Calculated properties

r2SCAN gives BaMgAuZn2 in Imm2 an intraband plasma frequency of 4.99 eV, a root-mean-square Fermi velocity of 6.13 ×10⁵ m/s, a ρλ of 13.3 ×10⁻¹⁶ Ω m², a smallest principal plasma frequency of 4.61 eV, a ħω_p (max) of 5.28 eV and a resistivity scaling figure of merit ρλ for the best axis of 11.9 ×10⁻¹⁶ Ω m².
r²SCAN+rVV10 gives Tl3ZrBr6 in P21/c a computed direct band gap of 0.55 eV and a computed band gap in the presence of spin-orbit coupling of 0.35 eV.
Boltzmann equation in r²SCAN+U predicts that ZnFeGe2O6 in C2/c has a wave-like tunneling fraction of the lattice thermal conductivity at 300 K from the Boltzmann transport equation with r2SCAN+U of 9.28 % and a mean relative phonon linewidth at 300 K (BTE, r2SCAN+U) of 2.10 %.
r²SCAN+rVV10 gives InCrSe3 in P21/m a mean Bader effective charge Q_B of In of 1.17 e, a mean Bader effective charge Q_B of Cr of 1.26 e and a mean Bader effective charge Q_B of Se of -0.81 e.
r²SCAN+rVV10 predicts that Sr2BiAlSe5 in Cmc21 (temperature: 300 K) has a median speed of the phonons responsible for heat conduction along the easiest heat-flow direction of 1.3 km/s and a median τ_ph (heat carriers, highest-κ direction) of 6.7 ps.
LDA gives a sheet of SrPbZn2O2S2 in P3m1 (1 layer) an energy of cleavage of 1.96 J/m².
r2SCAN predicts that Ti4VN5 in Immm has a compression modulus of 287 GPa.
r²SCAN+rVV10 gives RbK2Tl3I6 in C2/m an electron effective mass m_e* at 20° to [10−1] of 1.2 m_0 and an electron effective mass perpendicular to that direction of 0.34 m_0.
PET-OMat-S (machine-learned potential) predicts that AgMnInTe3 in P1 (-3% biaxial strain in the (100) plane) has a maximum zone-centre vibrational frequency of the computational cell of 196.0 cm-1, an E_strain of 8.081 meV/atom and a mean biaxial stress (tension positive) of -1.265 GPa.
r2SCAN predicts that BaAu5Ge2 in Immm has a mean Bader atomic volume of barium of 25.3 Å3, a mean Bader atomic volume of gold of 22.6 Å3 and a mean Bader atomic volume of germanium of 16.5 Å3.
r2SCAN predicts that Co4InGe6 in I-42m has a shortest Co–Ge distance of 2.32 Å and a shortest Co–In distance of 2.79 Å.
r²SCAN+rVV10 predicts that TaNb2Pb in P4/nmm has an E_f of 0.11 eV atom⁻¹.